First-principles data

* Ba$_{2}$SrTeO$_{6}$ [C2/m, #12]: HSE06 calculated direct band gap 5.35 eV
* K$_{4}$AuHCl$_{2}$ [P2/m, #10]: HSE06 calculated direct band gap 3.53 eV, calculated band gap in the presence of spin-orbit coupling 3.42 eV, calculated E$_{g}$^dir (with SOC) 3.42 eV
* CsGdSiS$_{4}$ [P2$_{1}$2$_{1}$2$_{1}$, #19]: HSE06 calculated direct band gap 3.91 eV
* Ba$_{3}$Co$_{2}$O$_{8}$ [R-3m, #166]: HSE06 calculated direct band gap 2.75 eV, calculated band gap in the presence of spin-orbit coupling 2.66 eV
* Fr$_{2}$ZnFe(CN)$_{6}$ [Fm-3m, #225]: r²SCAN calculated direct band gap 4.72 eV, calculated band gap in the presence of spin-orbit coupling 4.62 eV, calculated E$_{g}$^dir (with SOC) 4.69 eV
* InB$_{3}$O$_{6}$ [C2, #5]: HSE06 calculated direct band gap 5.59 eV, calculated band gap in the presence of spin-orbit coupling 5.28 eV
* C$_{11}$H$_{10}$F$_{2}$O$_{2}$ [P-1, #2]: HSE06 calculated direct band gap 3.36 eV, calculated band gap in the presence of spin-orbit coupling 3.30 eV
* ordered Mg$_{3}$As$_{0.5}$P$_{1.5}$ [Ia-3, #206]: HSE06 calculated direct band gap 2.24 eV, calculated band gap in the presence of spin-orbit coupling 2.20 eV
* Eu2MgMoO6 [C2/m]: HSE06 calculated direct band gap 0.10 eV
* SmTbGeCl$_{2}$ [P3m1, #156]: HSE06 (remark: 4f levels left out) calculated direct band gap 0.83 eV
* La2MgNiO5 [P21/m]: r2SCAN+U calculated direct band gap 2.67 eV
* YbCmV$_{2}$O$_{8}$ [I-4m2, #119]: HSE06 calculated direct band gap 3.98 eV